C40H24S2 (#2), at 1 GPa | rVV10 | effective mass of electrons 0.68 m0
Cu4RhSc (#216) | r²SCAN | average volume per atom 13 Å³/atom
trigonal SrMg2As2(0001) grown on monoclinic ScAl3N4(010) [wurtzite (11-20)] | r2SCAN+rVV10 | separation work 1.58 J/m² | shortest interatomic distance across the interface 1.99 angstrom | interfacial dipole -0.241 eV
Rh4CrTi5 (#123), (110) face, thickness t = 8.4 Å | PET-OMat-S (machine-learned potential) | surface formation energy 1.9 J/m²
CuH10C10P2O2I (#5) | HSE | calculated smallest direct gap 3.45 eV | bandgap calculated with spin–orbit coupling (SOC) 2.95 eV | calculated minimum direct band gap with spin-orbit coupling 3.39 eV
ScBa3Te2O9 (#164) | r²SCAN | average volume per atom 15 Å³/atom
NpInCsBr6 (#149) | r2SCAN+U | Js 0.085 T
Sc4C2SSe (#187), (11-20) face, thickness t = 5.2 Å | r²SCAN | VBM depth below vacuum 4.2 eV